First-principles data

Q: What does rev-vdW-DF2 give for orthorhombic palladium disulfide?
A: The unit cell volume is 226.6 Å³, the number of formula units Z is 4 and the volume per atom is 18.88 Å³.

Q: What does PET-MAD-S 1.6 (machine-learned potential) give for cubic tungsten gallium fluoride WGaF$_6$ (F$\bar{4}$3m, no. 216)?
A: The unit cell volume is 594.2 Å³, the number of formula units Z is 4 and the volume per atom is 18.57 Å³.

Task: estimate the HSE06+D3 result for ε-indium monoselenide (P$\bar{6}$m2, no. 187).
Answer: unit cell volume (Z = 4) 240.5 Å³

Q: What does PET-OMat-S (machine-learned potential) give for tetragonal BaAg$_2$SbSi (I4mm, no. 107)?
A: The unit cell volume (Z = 2) is 249.0 Å³.

Q: What does DFT-PBEsol give for cubic yttrium oxide (Ia$\bar{3}$, no. 206)?
A: The volume of the conventional unit cell is 1171 Å³ and the number of formula units Z is 16.

Task: estimate the DFT-PBEsol result for orthorhombic barium yttrium zinc oxide BaY$_2$ZnO$_5$ (Pnma, no. 62).
Answer: unit cell volume 487.8 Å³ and number of atoms in the cell 36

Task: estimate the OFR2 result for orthorhombic hafnium diselenide (Pca2$_1$, no. 29).
Answer: volume of the conventional unit cell 266.9 Å³ and number of formula units Z 4

Q: What does r2SCAN+rVV10 give for monoclinic ScSbS$_3$ (P2$_1$/m, no. 11)?
A: The cell volume (Z = 2) is 232.5 Å³.

Task: estimate the DFT-r2SCAN result for monoclinic strontium cobalt oxide Sr$_7$Co$_6$O$_{19}$ (P2/c, no. 13).
Answer: cell volume V (Z = 2) 761.0 Å³

Q: What does DFT-r2SCAN give for tetragonal lanthanum zinc oxide La$_2$ZnO$_4$ (P4$_2$/ncm, no. 138)?
A: The unit cell volume (Z = 4) is 393.7 Å³.

Task: estimate the DFT-PBE result for monoclinic Hf$_3$TiCN$_3$ (Cm, no. 8).
Answer: volume of the conventional unit cell (Z = 2) 183.5 Å³ and volume per atom 11.47 Å³

Task: estimate the r2SCAN+rVV10 result for Mg2NiP2 (P63/mmc).
Answer: unit cell volume (10 atoms) 154.1 Å³

Q: What does DFT-r2SCAN give for NiRhTe (F-43m)?
A: The unit cell volume is 211.6 Å³, the number of formula units Z is 4 and the volume per atom is 17.63 Å³.

Task: estimate the DFT-r2SCAN result for tetragonal CoZnGa intermetallic (P4/nmm, no. 129).
Answer: conventional cell volume 76.08 Å³ and number of formula units Z 2

Q: What does DFT-PBEsol give for trigonal boron oxide (P3$_2$, no. 145)?
A: The unit cell volume is 442.2 Å³, the number of formula units Z is 12 and the volume per atom is 7.370 Å³.

Task: estimate the r2SCAN+rVV10 result for C16H10Fe2N2O5S (P-1).
Answer: volume of the conventional unit cell 820.8 Å³ and number of atoms in the cell 72

Q: What does DFT-r2SCAN give for rhombohedral silver zinc scandium sulfide AgZnScS$_3$ (R3m, no. 160)?
A: The unit cell volume (hexagonal axes, Z = 6) is 762.1 Å³.

Task: estimate the DFT-PBEsol result for orthorhombic NbW intermetallic (Cmmm, no. 65).
Answer: unit cell volume 65.83 Å³ and number of formula units Z 2

Q: What does PET-OMat-S (machine-learned potential) give for trigonal gallium aluminum nitride Ga$_5$AlN$_6$ (P31m, no. 157)?
A: The unit cell volume (Z = 1) is 138.7 Å³ and the volume per atom is 11.56 Å³.

Q: What does DFT-r2SCAN give for hexagonal Mg$_2$Be$_3$(PO$_4$)$_3$(OH)·6H$_2$O (P6$_3$, no. 173)?
A: The conventional cell volume (Z = 2) is 689.6 Å³ and the volume per atom is 8.620 Å³.

Task: estimate the DFT-PBEsol result for rhombohedral GaAl$_3$P$_3$As (R3m, no. 160).
Answer: volume of the conventional unit cell (hexagonal axes) 503.2 Å³ and number of formula units Z 3

Q: What does DFT-PBE give for rhombohedral aluminum titanium nitride AlTiN$_2$ (R$\bar{3}$m, no. 166)?
A: The unit cell volume (hexagonal axes, 12 atoms) is 108.7 Å³ and the volume per atom is 9.060 Å³.

Task: estimate the DFT-r2SCAN result for Zr2Sb (I4/mmm).
Answer: unit-cell volume (12 atoms) 272.3 Å³

Q: What does DFT-r2SCAN give for monoclinic Ca$_2$AsPO$_7$ (Cm, no. 8)?
A: The unit cell volume is 300.7 Å³ and the number of atoms in the cell is 22.

Q: What does DFT-r2SCAN give for orthorhombic Ta$_2$ON$_2$ (Pca2$_1$, no. 29)?
A: The volume of the unit cell (20 atoms) is 227.4 Å³ and the volume per atom is 11.37 Å³.

Task: estimate the DFT-r2SCAN result for cubic HfNi$_4$Au intermetallic (F$\bar{4}$3m, no. 216).
Answer: cell volume 307.9 Å³, number of formula units Z 4 and volume per atom 12.83 Å³

Q: What does rVV10 give for trigonal PbClI (P3m1, no. 156)?
A: The unit-cell volume (Z = 1) is 109.2 Å³.

Task: estimate the MACE-MPA-0 (machine-learned potential) result for Ba2IrN6 (Fm-3m).
Answer: cell volume V 671.8 Å³, number of formula units Z 4 and volume per atom 18.66 Å³

Q: What does MS-B86bl give for Ca2RhPt3 (R-3m)?
A: The unit-cell volume (hexagonal axes, 18 atoms) is 330.4 Å³.

Task: estimate the DFT-PBEsol result for orthorhombic niobium tungsten vanadium sulfide NbWV$_2$S$_8$ (Imm2, no. 44).
Answer: volume of the unit cell (24 atoms) 430.8 Å³ and volume per atom 17.95 Å³

Task: estimate the PET-OMAD-S+D3(BJ) (machine-learned potential) result for monoclinic InAl$_2$Ga$_3$Te$_3$Se$_3$ (Cm, no. 8).
Answer: unit cell volume (Z = 2) 625.5 Å³

Q: What does DFT-PBEsol give for monoclinic Ti$_2$V$_4$MoWGe$_4$ (Cm, no. 8)?
A: The volume of the unit cell is 351.5 Å³ and the number of formula units Z is 2.